DFT results

crystal & symmetry & system & functional & remark & result \\
\hline
CsNa2CuS2 & I4/mmm & - & r²SCAN+rVV10 & - & computed minimum vertical gap between the valence and conduction bands 2.93 eV \\
monoclinic PdBiAs₂ (palladium bismuth arsenide) & C2/m, no. 12 & - & r²SCAN & - & Drude plasma energy ħΩ_p 5.97 eV; rms electron group velocity at EF 9.76 ×10⁵ m/s; ρλ 14.2 ×10⁻¹⁶ Ω m²; ωp,min 4.78 eV; largest principal value of ωp 6.55 eV; ρ0λ along the best axis 12.0 ×10⁻¹⁶ Ω m² \\
BiRuO5 & P1 & - & r²SCAN+rVV10 & - & shear modulus of elasticity 13.5 GPa; tensile modulus 34.8 GPa; Poisson ratio (ν) 0.29; density 5.87 g/cm³; bulk modulus B 18.4 GPa; universal elastic anisotropy (AU) 3.8 \\
tetragonal ZrNbSi₂As₂ & P4mm, no. 99 & at the lattice parameters of TiNbSi₂As₂ & GGA-PBEsol & - & phonon-induced electrical resistivity parallel to the basal plane at 300 K 13.78 μΩ cm; phonon resistivity ρph parallel to c at T = 300 K 51.00 μΩ cm; electron-phonon interaction constant lambda 0.268; electron mean free path at 300 K 11.88 nm \\
rhombohedral ScCo₃Si₇ (scandium cobalt silicide) & R3̄c, no. 167 & - & r²SCAN & - & B0 174 GPa \\
cubic TiFeRhGe (titanium iron rhodium germanide) & F4̄3m, no. 216 & - & r²SCAN + spin-orbit coupling & - & orbital contribution to the Rh magnetic moment with spins oriented along the a axis 0.003 μ_B \\
rhombohedral Sr-Mg-Zn-In compound SrMg₄ZnIn₂ & R3̄m, no. 166 & - & r²SCAN & - & magnitude of e²qQ/h at the Zn site 5.24 MHz; maximum zinc nuclear quadrupole resonance (NQR) frequency 1.57 MHz; EFG Vzz (In) 8.24 ×10²¹ V/m²; ηQ(In) 0.00; magnitude of e²qQ/h at the In site 154 MHz; maximum indium nuclear quadrupole resonance (NQR) frequency 25.6 MHz \\
hexagonal Pt-Au compound Pt₅Au & P6̄2m, no. 189 & - & r²SCAN & - & heat of formation 0.1 eV atom⁻¹ \\
trigonal KLi₂Ba₄Fe₂H₁₅ & P3̄m1, no. 164 & - & r²SCAN & - & heat of formation -0.5 eV atom⁻¹ \\
cubic Zr-Ni-Pt-Al compound ZrNiPtAl & F4̄3m, no. 216 & - & r²SCAN & - & free-carrier plasma energy without interband screening 4.57 eV; energy of the lowest plasmon mode 15.13 eV; solar absorptance αs (opaque) 47 %; daylight transmittance of a 10 nm film 28 %; mean ε2 over 800–2500 nm (interband only, no Drude term) 29 \\
tetragonal Li₂PbGeS₄ & I4̄2m, no. 121 & - & r²SCAN shifted to the HSE06 gap & - & RI (long-wavelength limit) 2.56; optical permittivity ε_opt 6.55; n at 589 nm 2.78; long-wavelength birefringence 0.008; birefringence at 589 nm 0.016; νd 8.5 \\
trigonal MgIrP (magnesium iridium phosphide) & P31m, no. 157 & neutral oxygen in an interstitial position (Oᵢ), pure-element reservoirs, 27-atom supercell & GGA-PBEsol & - & defect formation energy 0.0 eV \\
tetragonal Sr₂RhTaO₆ (strontium rhodium tantalum oxide) & I4/m, no. 87 & rhodium-on-strontium antisite defect (RhSr) & HSE & - & transition level ε(+/0) measured from the VBM 0.92 eV; transition level ε(+/0) measured down from the CBM 2.10 eV \\
rhombohedral Bi₃AsS₆ & R3m, no. 160 & - & rVV10 & - & lowest zone-center optical phonon frequency (negative if imaginary) -61.48 cm⁻¹ \\
BaGd2PtO5 & P4/mbm & - & r²SCAN & - & bulk modulus divided by modulus of rigidity 2.30; longitudinal wave speed cL 4.95 km/s; transverse wave speed cT 2.59 km/s; mean acoustic wave velocity 2.90 km/s; T_Debye 355 K; κL,min 0.95 W/m·K \\
tetragonal Ru-Pt compound Ru₄Pt₃ & I4/mmm, no. 139 & - & r²SCAN & - & shortest Ru–Ru bond length 2.59 Å; shortest Pt–Pt bond length 2.71 Å \\
Cs3LiPu2S6 & C2/m & - & r²SCAN+rVV10 & - & effective mass of electrons 13.00 m_e \\
RhSn & P213 & - & r²SCAN & - & B0 160 GPa \\
triclinic Sr₈MgMn₆O₂₀ (strontium magnesium manganese oxide) & P1, no. 1 & - & r²SCAN+U & - & convex hull distance ΔE_hull 72 meV per atom; density 5.06 g/cm³ \\
hexagonal La₃CuSnSe₇ (lanthanum copper tin selenide) & P6₃, no. 173 & erbium on the lanthanum site (ErLa) & r²SCAN+rVV10 with HSE06 band edges & further charges may be stable; 4f levels left out & transition level ε(+/0) measured from the VBM 0.05 eV; transition level ε(+/0) measured down from the CBM 2.13 eV \\
tetragonal Ba₄OF₆ & P4₂/nmc, no. 137 & - & r²SCAN & - & convex hull distance ΔE_hull 25 meV per atom; cohesive energy Ec 5.38 eV atom⁻¹; density 4.76 g/cm³ \\
monoclinic Ca₂MgSi₂ (calcium magnesium silicide) & C2/m, no. 12 & - & r²SCAN & - & absorptive part of the interband relative permittivity at 0.5 eV 7.7; absorptive part of the interband relative permittivity at 0.75 eV 6.6; absorptive part of the interband relative permittivity at 1 eV 8.8; absorptive part of the interband relative permittivity at 1.25 eV 9.2; absorptive part of the interband relative permittivity at 1.5 eV 13; absorptive part of the interband relative permittivity at 2 eV 17 \\
GaAl3N2Bi2 & Cmm2 & on the lattice of GaAl3N2Sb2 & r²SCAN & - & lowest zone-center optical phonon frequency (negative if imaginary) -111.9 cm⁻¹ \\
monoclinic MgSnAsP & Cc, no. 9 & - & r²SCAN+rVV10 and r²SCAN & signs depend on the cell's orientation & piezoelectric constant e11 0.01 C m⁻²; piezoelectric constant e12 -0.04 C m⁻²; piezoelectric constant e13 -0.02 C m⁻²; piezoelectric constant e15 -0.11 C m⁻²; piezoelectric constant e24 0.12 C m⁻²; piezoelectric constant e26 0.03 C m⁻² \\
xifengite (Fe₅Si₃) & - & (101̄2) facet & r²SCAN & - & work function 4.7 eV \\
orthorhombic TaF₄ (tantalum fluoride) & Fmmm, no. 69 & - & optB86b-vdW & - & average DOS within approximately ±0.4 eV of the Fermi level 0.533 states/eV per atom \\
monoclinic Sc₂Si₄O₁₁ & P2₁/c, no. 14 & - & r²SCAN & - & average volume per atom 11 Å³ per atom \\
rhombohedral ordered Mg₀.₄Hg₀.₄Zn₀.₂Te & R3m, no. 160 & ordered, space group R3m, 0% unlike pairs & HSE & doubtful: it includes the strain energy of another functional's geometry & total energy with respect to the R3m configuration with 25% unlike-atom pairs 1.977 meV per atom \\
tetragonal Ti₅FeSb₂ (titanium iron antimonide) & I4/mcm, no. 140 & - & r²SCAN & - & antimony 5p occupation number per atom 3.8; Sb 5p-band center vs. EF (occupied states) -3.83 eV \\
tetragonal Ti₈AlC₄ (titanium aluminum carbide) & I4/m, no. 87 & - & r²SCAN & - & absorption cross section per unit volume of a small sphere in water from 400 to 700 nm 14 μm²/μm³; absorption cross section per unit volume of a small sphere in water from 700 to 1350 nm 6.3 μm²/μm³ \\
hexagonal La₃CrWO₆S₃ & P6₃/m, no. 176 & - & HSE & - & computed minimum vertical gap between the valence and conduction bands 2.69 eV; computed Eg^SOC 2.61 eV \\
triclinic Na₃Cu₃P₂Se₄S₄ & P1, no. 1 & - & HSE & - & computed band gap Eg 2.5 eV \\